Simulation summary

Crystal & Symmetry & Theory & Net magnetic moment [μB per atom] \\
\hline
PtIr₂V & P4/mmm & r2SCAN & 0.16 \\